First-principles data

scandium bismuth antimonide Sc₂BiSb (P6₃/mmc) | r2SCAN+rVV10 | absorption of a small sphere in water (400 to 700 nm): 12 μm²/μm³ | absorption of a small sphere in water (700 to 1350 nm): 4.4 μm²/μm³
MgHf₁₂In₃ intermetallic (P4/mmm) | r²SCAN | absorption of a small sphere in water (400 to 700 nm): 16 μm²/μm³ | absorption of a small sphere in water (700 to 1350 nm): 4.1 μm²/μm³
YRu₂SiC (Cmcm) | r²SCAN | absorption of a small sphere in water (400 to 700 nm): 14 μm²/μm³ | absorption of a small sphere in water (700 to 1350 nm): 6.8 μm²/μm³
yttrium tin nitride Y₂SnN (R3̄m) | r²SCAN | absorption of a small sphere in water (400 to 700 nm): 20 μm²/μm³ | absorption of a small sphere in water (700 to 1350 nm): 5.9 μm²/μm³
zirconium iron cobalt phosphide ZrFeCoP₂ (I4̄m2) | r²SCAN | absorption of a small sphere in water (400 to 700 nm): 14 μm²/μm³ | absorption of a small sphere in water (700 to 1350 nm): 5.1 μm²/μm³
VMnIrZn (F-43m) | r²SCAN | absorption of a small sphere in water (400 to 700 nm): 11 μm²/μm³ | absorption of a small sphere in water (700 to 1350 nm): 7.0 μm²/μm³
strontium calcium gallium germanide SrCaGaGe (Amm2) | r²SCAN | absorption of a small sphere in water (400 to 700 nm): 14 μm²/μm³ | absorption of a small sphere in water (700 to 1350 nm): 5.7 μm²/μm³
Ca₂Rh₃Ga intermetallic (R3̄m) | r²SCAN | absorption of a small sphere in water (400 to 700 nm): 20 μm²/μm³ | absorption of a small sphere in water (700 to 1350 nm): 4.9 μm²/μm³
Sc₄PSe₃ (Cmmm) | r²SCAN | absorption of a small sphere in water (400 to 700 nm): 19 μm²/μm³ | absorption of a small sphere in water (700 to 1350 nm): 16 μm²/μm³
Sc₅MgZn₆ intermetallic (Immm) | r²SCAN | absorption of a small sphere in water (400 to 700 nm): 17 μm²/μm³ | absorption of a small sphere in water (700 to 1350 nm): 8.5 μm²/μm³
lanthanum actinium hydride La₃AcH₈ (Pm3̄m) | r²SCAN | absorption of a small sphere in water (400 to 700 nm): 24 μm²/μm³ | absorption of a small sphere in water (700 to 1350 nm): 20 μm²/μm³
Ca2Ni3CuP4 (P-4m2) | r²SCAN | absorption of a small sphere in water (400 to 700 nm): 25 μm²/μm³ | absorption of a small sphere in water (700 to 1350 nm): 6.9 μm²/μm³
calcium silver nitride Ca₄Ag₂N (I4₁/amd) | r²SCAN | absorption of a small sphere in water (400 to 700 nm): 30 μm²/μm³ | absorption of a small sphere in water (700 to 1350 nm): 17 μm²/μm³
Sr₃Rh₄Sn₄ intermetallic (I4̄3m) | r²SCAN | absorption of a small sphere in water (400 to 700 nm): 21 μm²/μm³ | absorption of a small sphere in water (700 to 1350 nm): 7.8 μm²/μm³
SrRh2P2 (I4/mmm) | r²SCAN | absorption of a small sphere in water (400 to 700 nm): 20 μm²/μm³ | absorption of a small sphere in water (700 to 1350 nm): 10 μm²/μm³
RhCu₂Zn₅ intermetallic (I4/mmm) | r²SCAN | absorption of a small sphere in water (400 to 700 nm): 21 μm²/μm³ | absorption of a small sphere in water (700 to 1350 nm): 3.3 μm²/μm³
tantalum nickel arsenide TaNiAs (Pnma) | r²SCAN | absorption of a small sphere in water (400 to 700 nm): 12 μm²/μm³ | absorption of a small sphere in water (700 to 1350 nm): 5.1 μm²/μm³
Zn11InGa (C2/m) | r²SCAN | absorption of a small sphere in water (400 to 700 nm): 4.6 μm²/μm³ | absorption of a small sphere in water (700 to 1350 nm): 1.3 μm²/μm³
La₂NiRh₂ intermetallic (Cmce) | r²SCAN | absorption of a small sphere in water (400 to 700 nm): 12 μm²/μm³ | absorption of a small sphere in water (700 to 1350 nm): 4.2 μm²/μm³
ScTa4Ru5 (P4/mmm) | r²SCAN | absorption of a small sphere in water (400 to 700 nm): 8.1 μm²/μm³ | absorption of a small sphere in water (700 to 1350 nm): 6.1 μm²/μm³
radium cerium manganese oxide RaCe₂Mn₂O₇ (I4/mmm) | r2SCAN+U | absorption of a small sphere in water (400 to 700 nm): 8.1 μm²/μm³ | absorption of a small sphere in water (700 to 1350 nm): 16 μm²/μm³
lanthanum nickel gallium silicide La₂NiGaSi₂ (Imm2) | r²SCAN | absorption of a small sphere in water (400 to 700 nm): 15 μm²/μm³ | absorption of a small sphere in water (700 to 1350 nm): 6.4 μm²/μm³
Au2Se (P4/nmm) | r2SCAN+rVV10 | absorption of a small sphere in water (400 to 700 nm): 8.0 μm²/μm³ | absorption of a small sphere in water (700 to 1350 nm): 2.6 μm²/μm³
Sc₂Mg₂AuCd₃ intermetallic (P4̄m2) | r²SCAN | absorption of a small sphere in water (400 to 700 nm): 17 μm²/μm³ | absorption of a small sphere in water (700 to 1350 nm): 6.5 μm²/μm³